When H7 Mo1 Rb3 (Fmm2) is calculated with r2SCAN shifted to the HSE06 gap, the refractive index at long wavelengths is 1.74, the electronic permittivity is 3.04, the refractive index at 589 nm is 1.78, the birefringence at long wavelengths is 0.004, the birefringence at 589 nm is 0.002 and the Abbe number is 25.